{"formula": "MgScCu4", "sg": "F-43m", "xc": "DFT-LDA", "unit cell volume [Å³]": 325.0, "number of formula units Z": 4}
{"formula": "Hf3C", "sg": "Immm", "xc": "r2SCAN+SOC", "unit-cell volume (8 atoms) [Å³]": 145.8}
{"formula": "ScAlNb2O8", "sg": "C222", "xc": "DFT (PBEsol)", "unit-cell volume [Å³]": 293.4, "number of atoms in the cell": 24}
{"formula": "ZrSnS4", "sg": "P2/m", "xc": "DFT-LDA", "unit cell volume (Z = 1) [Å³]": 128.2}
{"formula": "PbCdSe2", "sg": "P3m1", "xc": "DFT (PBEsol)", "conventional cell volume (4 atoms) [Å³]": 131.3}
{"formula": "Pd4Au3", "sg": "C2/m", "xc": "r2SCAN meta-GGA", "cell volume (14 atoms) [Å³]": 224.7, "volume per atom [Å³]": 16.05}
{"formula": "Zn7Ni8VO16", "sg": "R-3m", "xc": "r2SCAN+U", "cell volume V (hexagonal axes) [Å³]": 910.1, "number of atoms in the cell": 96}
{"formula": "BiSb3Te6", "sg": "Cm", "xc": "PBE+D3(BJ)", "conventional cell volume (Z = 2) [Å³]": 640.1}
{"formula": "erbium monosilicide", "sg": "Cmcm", "xc": "MS2", "conventional cell volume [Å³]": 163.1, "number of atoms in the cell": 8}
{"formula": "boron trioxide", "sg": "R-3c", "xc": "r2SCAN+rVV10", "cell volume V (hexagonal axes, 30 atoms) [Å³]": 288.0}
{"formula": "Li3HfZr2Se6", "sg": "P-31m", "xc": "DFT (PBEsol)", "cell volume V [Å³]": 231.5, "number of atoms in the cell": 12}
{"formula": "Al2Tl2TeSe3", "sg": "P3m1", "xc": "HSEsol", "volume of the conventional unit cell (8 atoms) [Å³]": 194.6}